Simulation summary

Compound & Symmetry & Case & Theory & Remark & Result \\
\hline
orthorhombic Bi₂S₃ & - & n-type carriers & r2SCAN with spin–orbit coupling & The undoped crystal's own electrons and holes change the coefficient by 10 μV/K or more up to 10¹⁸ per cm³ at 900 K, and the second set's often at heavier doping and lower temperature too. Those values hang on the gap, and on giving electrons and holes the same relaxation time. r2SCAN usually makes a gap too narrow & Seebeck coefficient (1e+18 cm⁻³ doping, 300 K) -488 μV/K; Seebeck coefficient (1e+19 cm⁻³ doping, 300 K) -291 μV/K; Seebeck coefficient (1e+20 cm⁻³ doping, 300 K) -110 μV/K; Seebeck coefficient (1e+21 cm⁻³ doping, 300 K) -24 μV/K \\
CuPt-ordered In₀.₅Al₀.₅P & - & pressurized to 6 GPa & PET-OMat-S (machine-learned potential) & - & average κL at 300 K 27.31 W/(m·K); phonon thermal conductivity κph in the plane normal to c at 300 K 29.95 W/(m·K); c-axis component of the lattice thermal conductivity tensor at 300 K 22.02 W/(m·K); average lattice thermal conductivity of the isotopically pure crystal at 300 K 27.36 W/(m·K) \\
WIrP & Pnma & - & DFT (r2SCAN) & - & density of states at the Fermi level with spin-orbit coupling 0.14 per eV per atom; SOC-corrected cohesive energy 6.08 eV atom⁻¹ \\
SrAu6Ge & R-3m & - & DFT (r2SCAN) & - & DOS at EF 0.35 per eV per atom \\
Ca2ScPd2 & P4/mbm & - & DFT (r2SCAN) & - & abs. cross section per particle volume (small sphere in water, 400–700 nm) 24 μm²/μm³; abs. cross section per particle volume (small sphere in water, 700–1350 nm) 6.5 μm²/μm³ \\
Fe₂CrCl₈ & Cm & - & r2SCAN+U+rVV10 & - & opposite-spin valence band edge below the VBM 0.62 eV; width of the fully spin-polarized energy window above the CBM 1.96 eV \\
(110)-oriented Ni₂GaSi₃ surface & C222₁ & NM calculation & DFT (r2SCAN) & - & E_surf 1.5 J m-2 \\
CaZnBiSb & I4/mmm & on the lattice of SrZnBiSb & DFT (r2SCAN) & - & Hill-averaged shear modulus GH 14.78 GPa; VRH-averaged elastic modulus E 38.12 GPa; second-order elastic constant C11 70.21 GPa; second-order elastic constant C12 33.12 GPa; second-order elastic constant C13 10.09 GPa; second-order elastic constant C33 42.00 GPa \\
La₂Co₂SnC & Immm & - & DFT (r2SCAN) & - & DOS at EF 0.85 per eV per atom \\
Ba₈SrGa₂ & C2/m & - & DFT (r2SCAN) & - & elastic stiffness constant C44 9.3 GPa; elastic stiffness constant C55 5.8 GPa; elastic stiffness constant C66 11.0 GPa; elastic stiffness constant C15 0.1 GPa; elastic stiffness constant C25 -0.6 GPa; elastic stiffness constant C35 1.3 GPa \\
AgHg2InSe4 & Cm & - & r2SCAN+rVV10 & - & elastic stiffness constant C11 69.2 GPa; elastic stiffness constant C12 35.0 GPa; elastic stiffness constant C13 36.9 GPa; elastic stiffness constant C22 62.3 GPa; elastic stiffness constant C23 36.5 GPa; elastic stiffness constant C33 59.3 GPa \\
IrTe6Cl3 & R-3c & - & r2SCAN+rVV10 & - & vibrational Helmholtz free energy at 50 K 22 meV atom⁻¹; vibrational Helmholtz free energy at 100 K 15 meV atom⁻¹; vibrational Helmholtz free energy at 200 K -11 meV atom⁻¹; vibrational Helmholtz free energy at 298 K -49 meV atom⁻¹; vibrational Helmholtz free energy at 600 K -209 meV atom⁻¹; vibrational Helmholtz free energy at 1000 K -480 meV atom⁻¹ \\
Rb6AuBr3Cl2 & C2/m & - & r2SCAN+rVV10 shifted to the HSE06 gap & - & 589 nm refractive index along an indicatrix axis inclined at 34° to a 1.73; principal index of refraction at λ = 589 nm with vibration direction 21° from c 1.73; b-axis refractive index at 589 nm 1.74 \\
CaZn₁₁ & I4₁/amd & - & DFT (r2SCAN) & - & PDOS(EF) of calcium 3d orbitals per eV per atom of Ca 0.32; PDOS(EF) of zinc 3d orbitals per eV per atom of Zn 0.004 \\
TiVMo₂O₆ & R3 & - & r2SCAN+U & - & calculated band gap Eg 1.2 eV \\
LaCo2SbN & Cmcm & - & DFT (r2SCAN) & - & mean Bader charge on lanthanum atoms 1.67 e; mean Bader charge on cobalt atoms 0.12 e; mean Bader charge on antimony atoms -0.44 e; mean Bader charge on nitrogen atoms -1.48 e \\
amorphous Al₂O₃/Ta₂O₅-doped HfO₂ (7.4 mol% Al₂O₃ and 6.9 mol% Ta₂O₅) & - & - & r2SCAN+rVV10 & a learned potential made the glass & gravimetric density 8.792 g/cm3; Young's modulus 148 GPa; average cation coordination number 6.21; mean bond distance 2.066 Å; energy of formation ΔEf -3.58 eV atom⁻¹ \\
YAl2CmO6 & Imm2 & - & r2SCAN shifted to the HSE06 gap & - & direct absorption edge (α = 1 μm⁻¹) 5.49 eV; calculated optical absorption onset relative to Eg 0.44 eV; direct absorption edge (α = 10 μm⁻¹) 6.49 eV; α_dir(589 nm) 0.00 per μm; ideal solar cell efficiency for a 0.5 μm thick absorber with direct absorption only 0.0 % \\
(201̄)-oriented La₂Y₃Pd₂ surface & C2/m & top layer half a layer of La, then Y & DFT (r2SCAN) & - & E_vac − EF 2.8 eV \\
BiNbO₄ & P6₃ & - & DFT (r2SCAN) & - & magnetic moment 0.0 μB/atom \\
Ca₃SnSe₄ & R3̄m & temperature: 600, bands: hse06, carriers: holes, doping: 19 & strained cells' stresses (r2SCAN+rVV10) & - & longitudinal elastic constant supplied to AMSET 100 GPa \\
TiCo₂NiSi₅ & P3m1 & +0.8% uniaxial strain parallel to [112̄0] & DFT (r2SCAN) & - & V/N 13 Å³ per atom \\
Pt₉SnSb₂ & P2/m & 121Sb Mössbauer effect & DFT (r2SCAN) & - & Sb IS vs. InSb 0.24 mm/s; quadrupolar coupling constant at the Sb nucleus -1.68 mm/s; EFG Vzz (Sb) 3.82 ×10²¹ V/m²; Sb-site field-gradient asymmetry parameter 0.85 \\
Ce₈C₃O₄N & R3̄m & - & DFT (r2SCAN) & - & V/N 17 Å³ per atom \\